{"compound": "tetragonal BeCdSn₂P₄", "space_group": "I-4, No. 82", "method": "r²SCAN+rVV10", "volume of the conventional unit cell (16 atoms) [Å³]": 357.0}
{"compound": "ZrOs", "space_group": "R-3m", "method": "PET-OMAD-S (machine-learned potential)", "volume of the conventional unit cell (hexagonal axes) [Å³]": 102.8, "number of formula units Z": 3}
{"compound": "tetragonal Al₅As₄Sb", "space_group": "I-4m2, No. 119", "method": "MS1", "volume of the conventional unit cell (20 atoms) [Å³]": 489.2}
{"compound": "monoclinic Rb₆Te₂O₉", "space_group": "C2/c, No. 15", "method": "r²SCAN", "volume of the conventional unit cell (Z = 4) [Å³]": 1414}
{"compound": "V₅B₂Si T2 phase", "method": "PET-OMAD-S (machine-learned potential)", "volume of the conventional unit cell (32 atoms) [Å³]": 349.3}
{"compound": "hexagonal Zr₅In", "space_group": "P-62m, No. 189", "method": "mBEEF", "volume of the conventional unit cell (Z = 1) [Å³]": 136.1}
{"compound": "rhombohedral Ag₂Cu₃", "space_group": "R-3m, No. 166", "method": "EAM (force field)", "volume of the conventional unit cell (hexagonal axes) [Å³]": 215.6, "number of formula units Z": 3, "volume per atom [Å³]": 14.38}
{"compound": "trigonal cesium nonachlorodibismuthate", "method": "r²SCAN", "volume of the conventional unit cell (14 atoms) [Å³]": 486.4}
{"compound": "monoclinic CdGePAs", "space_group": "Pc, No. 7", "method": "r²SCAN", "volume of the conventional unit cell (16 atoms) [Å³]": 381.3, "volume per atom [Å³]": 23.83}
{"compound": "vacancy-ordered double perovskite Cs2TeCl6", "space_group": "Fm-3m", "method": "HSEsol", "volume of the conventional unit cell (36 atoms) [Å³]": 1152}
{"compound": "LiCu2SnS4", "space_group": "I-42m", "method": "r²SCAN", "volume of the conventional unit cell (16 atoms) [Å³]": 318.1}
{"compound": "monoclinic Pt₂Co₃Ni₂Al₇", "space_group": "P2/m, No. 10", "method": "PBEsol", "volume of the conventional unit cell (Z = 1) [Å³]": 172.3}